Simulation summary

crystal	theory	result
tetragonal TiAlN2(001) [rock salt (100)]/antifluorite Li2O(111) interface	r²SCAN+rVV10	shortest distance across 1.98 Å; interface dipole 2.73 eV
Fd-3m YNi2(100) on P2/c InNbO4(010)	r²SCAN+rVV10	shortest distance across 2.13 Å; interface dipole -1.40 eV
hexagonal LiPd(10-11)/rhombohedral LiTaO3(11-20) interface	r²SCAN+rVV10	shortest distance across 1.82 Å; interface dipole -0.40 eV
I41/amd MoB(001) on P-3m1 ZrS2(0001)	r²SCAN+rVV10	shortest distance across 2.54 Å; interface dipole -0.68 eV
monoclinic NbTe2(10-1)/cubic Cu3VS4(100) interface	r²SCAN+rVV10	shortest distance across 2.47 Å
orthorhombic Pd3S(001)/monoclinic XeF3(010) interface	r²SCAN+rVV10	shortest distance across 1.96 Å
tetragonal TiAl(001)/orthorhombic ThS2(100) interface	r²SCAN+rVV10	shortest distance across 2.39 Å; interface dipole -0.553 eV
tetragonal Y2BiO2(103)/monoclinic Pb2O3(10-1) interface	r²SCAN+rVV10	shortest distance across 2.15 Å; interface dipole -1.12 eV
Fm-3m Cu(100) on Pnma SrSnO3(010)	r²SCAN+rVV10	shortest distance across 1.99 Å; interface dipole 0.351 eV
tetragonal BaNb4O6(001)/rhombohedral Bi2Se3(0001) interface	r²SCAN+rVV10	shortest distance across 3.18 Å; interface dipole -3.13 eV
cubic Cu3VS4(100)/cubic C(100) interface	r²SCAN+rVV10	shortest distance across 1.73 Å
rhombohedral AlF3(0001)/monoclinic Ta2O5(100) interface	r²SCAN+rVV10	shortest distance across 1.81 Å